First-principles data

At the r2SCAN+U+rVV10 level, triclinic TiKI3 (P1, #1) shows a net magnetic moment of 0.00 μB per formula unit. According to r2SCAN, orthorhombic In3La7O2 (Cmmm, #65) has a magnetic moment per formula unit of 0.00 μB. According to r2SCAN, cubic PdAgCsCl6 (F-43m, #216) has a net moment per formula unit of 0.00 μB. According to r2SCANh, tetragonal MnCu16Ba7O16 (I-42m, #121) has a net magnetic moment of 5.00 μB/formula unit. At the r2SCANh level, monoclinic MoTiIn2O8 (P2, #3) shows a magnetic moment per formula unit of 0.00 μB. At the PBEsol level, tetragonal RuNdSi3 (I4mm, #107) (remark: other calculations of this phase find no net moment) shows a net magnetisation per formula unit of 3.22 μ_B. At the r2SCAN+rVV10 level, orthorhombic InVTi2 (Cmcm, #63) (remark: the magnetic order is undecided) shows a total spin moment of 0.00 μB per formula unit. At the r2SCAN+rVV10 level, tetragonal Co2YB2 (I4/mmm, #139) shows a total spin moment per formula unit of 0.00 μB. According to r2SCAN, hexagonal Pt3Mg6Gd (P-6m2, #187) (remark: the magnetic order is undecided) has a net magnetic moment of 0.00 μB per formula unit. According to r2SCAN, hexagonal IrTiSc (P-62m, #189) has a total magnetization of 0.00 μB per formula unit. At the r2SCAN level, monoclinic vaterite (calcium carbonate) (C2/c, #15) shows a net magnetic moment of 0.00 μB per formula unit. At the PBE level, tetragonal Co2PtMn (P4mm, #99) (remark: another spin order may be lower) shows a net magnetisation per formula unit of 6.82 μ_B.